GaRu₂V (Fm3̄m, #225) by DFT-PBEsol -> magnetic moment per formula unit 0.00 μB
Ag₃F₁₃Li₃ (P1̄, #2) by DFT (r2SCAN) -> magnetic moment 1.00 μB per formula unit
BaLaSmCuO5 (Cmmm) by r²SCAN+rVV10 (remark: 4f moments left out; the magnetic order is undecided) -> magnetic moment per formula unit 1.00 μB
Bi24NbSb7S48 (P1) by r²SCAN+rVV10 -> net moment 0.00 μB/formula unit
BaMg₂O₃ (P3̄m1, #164) by DFT (r2SCAN) -> magnetic moment per formula unit 0.00 μB
NaLiNb2O6 (R3) by PBE0 -> total spin moment 0.00 μB per formula unit
Co₂Li₂O₁₂S₃ (Pbcn, #60) by r²SCAN+U -> net magnetic moment 0.00 μB per formula unit
AlBeRh₂ (P4/mmm, #123) by DFT (r2SCAN) -> total spin moment 0.00 μB/formula unit
B₃O₆Tm (Ibam, #72) by DFT (r2SCAN) (remark: 4f moments left out) -> net magnetic moment 0.00 μB/formula unit
LaRh2Sb2 (P4/nmm) by DFT (r2SCAN) (remark: the magnetic order is undecided) -> net magnetic moment 0.00 μB per formula unit
S₆Se₄Ti₄V (P3m1, #156) by rVV10 (remark: another spin order may be lower) -> magnetic moment 1.01 μB per formula unit
CsNaMgI4 (I222) by DFT (r2SCAN) -> net moment 0.00 μB per formula unit
BaNa₂Zn (P4mm, #99) by DFT-PBEsol -> total magnetic moment per formula unit 0.00 μB
AgMnPSr (P4/nmm, #129) by DFT (r2SCAN) -> net moment per formula unit 0.00 μB
MgO₃Zn₂ (Cmc2₁, #36) by DFT (r2SCAN) -> total spin moment per formula unit 0.00 μB
CoZrNb2S6 (P6322) by DFT (r2SCAN) -> magnetic moment 1.41 μB per formula unit
MgPtTe2Br2 (P-3m1) by r²SCAN+rVV10 -> total spin moment per formula unit 0.00 μB
Ac₂MgO₆Zr (R3̄, #148) by DFT (r2SCAN) -> total magnetic moment per formula unit 0.00 μB
CrLiSe₂ (R3̄m, #166) by DFT-PBEsol (remark: other calculations of this phase find no net moment) -> net moment 3.0 μB per formula unit
Ca₂GeS₄Sr (Pm, #6) by DFT (r2SCAN) -> magnetic moment 0.00 μB/formula unit
Cs2ZnPdCl6 (Fm-3m) by DFT (r2SCAN) -> total spin moment 0.00 μB/formula unit
BaNiO₇P₂ (P1̄, #2) by PBE+U (remark: other calculations of this phase find no net moment) -> net moment 2.00 μB/formula unit
CuO (P63mc) by DFT-PBE (remark: doubtful) -> magnetic moment 0.23 μB/formula unit
Cu₂NiZr (Cm, #8) by DFT-PBEsol -> magnetic moment 0.00 μB per formula unit